rhombohedral Sr₃Rh₂O₆ (space group R3̄c, No. 167) (temperature: 300 K) was studied in DFT (r2SCAN), where its κph ∥ a equals 3.9 W/m·K, its b-direction phonon thermal conductivity kph equals 3.9 W/m·K and its LTC along the c-axis equals 6.9 W/m·K.

Within r2SCAN+rVV10, YInSeS (space group R3m) (at 300 K) is found to have a κph ∥ a of 1.1 W/m·K, a b-direction phonon thermal conductivity kph of 1.1 W/m·K and a LTC along the c-axis of 0.47 W/m·K.

orthorhombic CaZn₂Ti₂O₇ (space group Imm2, No. 44) (temperature: 600 K) was studied in DFT (r2SCAN), where its κph ∥ a equals 3.9 W/m·K, its b-direction phonon thermal conductivity kph equals 2.5 W/m·K and its LTC along the c-axis equals 2.9 W/m·K.

monoclinic NaCrF₄ (space group P2₁/c, No. 14) (temperature: 300 K) was studied in r2SCAN+U, where its lattice component of thermal conductivity (κl) equals 2.1 W/m·K, its κL (isotopically pure) equals 2.1 W/m·K, its κL at 100 nm grain size equals 1.9 W/m·K, its thermal diffusivity of the lattice equals 0.75 mm²/s, its constant-volume volumetric heat capacity ρc_v equals 2.76 MJ/(m³ K) and its specific-heat-weighted anharmonic phonon linewidth in percent of frequency equals 4.2.